DFT results

crystal	symmetry	system	theory	remark	energy of the lowest plasmon for the best-conducting or the mean polarisation [eV]
Tl6Se3I	P21/m	-	r2SCAN+rVV10, for the best-conducting or the mean polarisation	above a zero of ε1 at 0.81 eV that is too damped to count	10.72
K3Tl4Te4	Immm, orthorhombic	-	r2SCAN, for the best-conducting or the mean polarisation	-	0.91
Ag2ZnIn7	I4/mmm, tetragonal	-	r2SCAN, for the best-conducting or the mean polarisation	-	10.75
CrB-type HfAl	Cmcm	-	r2SCAN, for the best-conducting or the mean polarisation	above a zero of ε1 at 3.17 eV that is too damped to count	17.15
Ca8MnFe2N8	C2/m	-	r2SCAN, for the best-conducting or the mean polarisation	above a zero of ε1 at 0.51 eV that is too damped to count	11.08
La4Ir	I4_1/amd, tetragonal	-	r2SCAN, for the best-conducting or the mean polarisation	above a zero of ε1 at 3.02 eV that is too damped to count	10.44
ScMg3Si4	Pmm2, orthorhombic	-	r2SCAN, for the best-conducting or the mean polarisation	above a zero of ε1 at 1.28 eV that is too damped to count	15.45
ZnIn22SnO32	P-42m	wavelength: 555, thickness: 200	PBEsol, for the best-conducting or the mean polarisation	above a zero of ε1 at 1.46 eV that is too damped to count	15.71
Sc3CoSi2	Pnma, orthorhombic	-	r2SCAN, for the best-conducting or the mean polarisation	above a zero of ε1 at 0.27 eV that is too damped to count	15.78
Bi	C2/m, monoclinic	-	r2SCAN, for the best-conducting or the mean polarisation	above a zero of ε1 at 4.19 eV that is too damped to count	14.93
HfCu	Cmcm, orthorhombic	-	r2SCAN, for the best-conducting or the mean polarisation	above a zero of ε1 at 4.32 eV that is too damped to count	15.29